{"compound": "Hf5Co6Al", "space_group": "Immm", "method": "r²SCAN", "E_form [eV/atom]": -0.4}
{"compound": "monoclinic Ti2Si2O7", "space_group": "C2/m", "method": "r²SCAN", "remark": "doubtful: it relaxed to a cell whose proportions differ from the given one's by over 8%", "softest optical mode frequency at q = 0 (negative if unstable) [1/cm]": -189.6}
{"compound": "monoclinic Li4MnFe3O8", "space_group": "C2/m", "method": "r²SCAN+U shifted to the HSE06 gap", "calculated absorption onset relative to the band gap [eV]": 0.10, "direct absorption edge (α = 10 μm⁻¹) [eV]": 2.82, "direct-transition absorption coefficient α(589 nm) [per μm]": 0.00, "photovoltaic efficiency limit of a 0.5 μm film from direct optical transitions [%]": 15.0}
{"compound": "monoclinic CsAc(HF2)2F2", "space_group": "C2/c", "method": "r²SCAN", "average electron effective mass [mₑ]": 0.50}
{"compound": "orthorhombic Ba2MgP2", "space_group": "Cmc2_1", "method": "r²SCAN", "powder SHG coefficient [pm/V]": 13.0, "maximum SHG coefficient d for parallel pump and harmonic polarizations [pm/V]": 27.3, "Miller's delta [pm/V]": 0.046}
{"compound": "orthorhombic InSi", "space_group": "Cmcm", "method": "GAM", "DOS within ~0.2 eV of E_F [states/eV per atom]": 0.412}
{"compound": "Fe4Co3", "system": "slab cut parallel to the (001) plane, about 10 Å thick ({100} on the underlying cubic axes)", "method": "WC", "DOS within ~0.2 eV of E_F [states/eV per atom]": 1.101, "spin polarization near E_F [%]": -72.61, "maximum atom-resolved spin moment [Bohr magnetons]": 2.907}
{"compound": "trigonal CaY2", "space_group": "P-3m1", "method": "r²SCAN", "largest spin magnetic moment in an atom-centered sphere [Bohr magnetons]": 0.09}
{"compound": "orthorhombic VMoP", "space_group": "Pnma", "method": "r²SCAN", "optical reflectivity R at 450 nm [%]": 57, "optical reflectivity R at 550 nm [%]": 62, "optical reflectivity R at 633 nm [%]": 64, "optical reflectivity R at 650 nm [%]": 64}
{"compound": "trigonal SrScAg2Ga2", "space_group": "P-3m1", "system": "+0.75% uniaxial strain along [0001]", "method": "r²SCAN", "DOS within ~0.2 eV of E_F [states/eV per atom]": 0.472, "E_strained − E_unstrained [meV atom⁻¹]": 0.348, "longitudinal stress in uniaxial tension (+) or compression (−) [GPa]": 0.652}
{"compound": "rhombohedral Li2CoMnCl6", "space_group": "R3", "method": "r²SCAN+U shifted to the HSE06 gap", "direct absorption edge (α = 1 μm⁻¹) [eV]": 4.09, "calculated absorption onset relative to the band gap [eV]": 0.01, "direct absorption edge (α = 10 μm⁻¹) [eV]": 4.74, "direct-transition absorption coefficient α(589 nm) [per μm]": 0.00, "photovoltaic efficiency limit of a 0.5 μm film from direct optical transitions [%]": 0.0}
{"compound": "cubic Sc2PdAu", "space_group": "Fm-3m", "method": "r²SCAN", "a [Å]": 6.681, "density ρ [g/cm^3]": 8.759, "average distance from each atom to its closest neighbor [Å]": 2.893}